Computed values

Calculations on Sn₂SbAuTe₅ in No. 156 with rev-vdW-DF2 yield a cell volume V (9 atoms) of 269.3 Å³.
Calculations on ZrTiPd₂Si₄ in No. 6 with PET-OMAD-S (machine-learned potential) yield a cell volume V of 121.5 Å³ and a number of formula units Z of 1.
Calculations on CoPtGeSi in Pm with PET-OMat-S (machine-learned potential) yield a cell volume V (Z = 2) of 115.0 Å³.
Calculations on Hf2Zr2O in P-3m1 with DFT (PBEsol) yield a cell volume V (Z = 1) of 91.03 Å³.
With DFT (r2SCAN), we obtain for PdTl2Br2Cl4 in I4/mmm a cell volume V (18 atoms) of 496.0 Å³.
Calculations on Sr3MgO4 in Pm-3m with DFT (LDA) yield a cell volume V (8 atoms) of 119.0 Å³.
Calculations on SrHg₅ in No. 191 with DFT (r2SCAN) yield a cell volume V of 165.4 Å³ and a number of atoms in the cell of 6.
Calculations on BaCaAu₄Si₄ in No. 65 with DFT (r2SCAN) yield a cell volume V of 402.1 Å³ and a number of formula units Z of 2.
With DFT (PBE), we obtain for rock-salt ScSe in Fm-3m a cell volume V (8 atoms) of 164.7 Å³.
With hybrid DFT (HSE06), we obtain for Y₂GeP in No. 63 a cell volume V (Z = 4) of 364.8 Å³ and a volume per atom of 22.80 Å³.
With PET-OMat-S (machine-learned potential), we obtain for Co₂NiAl₃ in No. 12 a cell volume V of 146.2 Å³, a number of atoms in the cell of 12 and a volume per atom of 12.18 Å³.
Calculations on ordered In₀.₂₅Ga₀.₅Sc₀.₂₅N in No. 111 with DFT (PBE) yield a cell volume V (8 atoms) of 107.6 Å³.
Calculations on BaPbSn₂O₆ in No. 25 with DFT (PBEsol) yield a cell volume V of 139.6 Å³ and a number of atoms in the cell of 10.
Calculations on BaZn in No. 221 with BLYP (remark: doubtful: it relaxed to a cell whose proportions differ from the given one's by over 8%) yield a cell volume V (2 atoms) of 64.08 Å³ and a volume per atom of 32.04 Å³.
Calculations on Ru₅Ir₆Co in No. 71 with PET-OMat-S (machine-learned potential) yield a cell volume V of 333.7 Å³ and a number of atoms in the cell of 24.
With HISS, we obtain for La₄AsTe₇ in No. 115 a cell volume V of 370.6 Å³ and a number of atoms in the cell of 12.
Calculations on ordered Ca₀.₅Sr₀.₅TiO₃ in No. 38 with rigid-ion Morse (force field) (remark: doubtful) yield a cell volume V (20 atoms) of 234.6 Å³.
Calculations on MoFe₂Al in No. 225 with DFT (LDA) yield a cell volume V (16 atoms) of 188.3 Å³.
With r²SCAN+U+rVV10, we obtain for KMoOCl₄ in No. 14 a cell volume V of 1350 Å³, a number of atoms in the cell of 56 and a volume per atom of 24.10 Å³.
Calculations on LiMg₁₄Hf in No. 38 with PET-OMat-S (machine-learned potential) yield a cell volume V of 715.8 Å³ and a number of atoms in the cell of 32.
With DFT (r2SCAN), we obtain for U3ReO12 in Im-3m a cell volume V (32 atoms) of 539.1 Å³ and a volume per atom of 16.85 Å³.
Calculations on Ba₂CaRuS₆ in No. 87 with hybrid DFT (HSE06) yield a cell volume V (Z = 2) of 477.1 Å³.
Calculations on Cu₄TiTe₂S₂ in No. 42 with HISS yield a cell volume V of 754.1 Å³ and a number of formula units Z of 4.
Calculations on Mg6SnSiNF in F-43m with DFT (r2SCAN) yield a cell volume V (40 atoms) of 656.0 Å³ and a volume per atom of 16.40 Å³.
With r²SCAN+rVV10, we obtain for Na₅BaPbBi in No. 160 a cell volume V (hexagonal axes) of 710.9 Å³ and a number of atoms in the cell of 24.
Calculations on Pb₄SnTeS₄ in No. 160 with r²SCAN+rVV10 yield a cell volume V (hexagonal axes) of 816.6 Å³ and a number of atoms in the cell of 30.
With optB88-vdW, we obtain for Th₃Si₂ in No. 127 a cell volume V (Z = 2) of 258.2 Å³.
With PET-OMAD-S (machine-learned potential), we obtain for Zr3Ga in P63/mmc a cell volume V (8 atoms) of 159.9 Å³.
With MACE-MPA-0 (machine-learned potential), we obtain for NaBiHf₂O₆ in No. 146 a cell volume V (hexagonal axes, 30 atoms) of 412.6 Å³.
Calculations on Co2Ni5Cu2 in C2/m with DFT (r2SCAN) yield a cell volume V (18 atoms) of 193.5 Å³.
With PET-MAD-S 1.6 (machine-learned potential), we obtain for ordered Ba₀.₅Sr₀.₅HfO₃ in No. 123 a cell volume V (10 atoms) of 142.5 Å³.
Calculations on spinel Sn3N4 in Fd-3m with DFT (PBEsol) yield a cell volume V (56 atoms) of 739.8 Å³ and a volume per atom of 13.21 Å³.